Computed values

We ran PBEsol on monoclinic Sr2Bi2O2Te3 (C2/m) and found that its volume of the unit cell is 493.5 Å³, its number of atoms in the cell is 18 and its volume per atom is 27.42 Å³.

We ran r2SCAN on zinc-blende GaP (F-43m) and found that its unit cell volume is 162.1 Å³ and its number of atoms in the cell is 8.